DFT results

PBE+D3(BJ) predicts that a sheet of PtSe2 (platinum diselenide) (bilayer, 180° twist, Se on top of Se) has an interlayer binding energy Eb of the two sheets of 0.280 J/m². HSE06+D3 predicts that Pb2AsO3Cl (No. 146) has a magnetic moment per atom of 0.00 Bohr magnetons per atom.